Calculated properties

Hf₃GeC₂ in P6₃/mmc / BEEF-vdW / cell volume 178.7 Å³ / number of formula units Z 2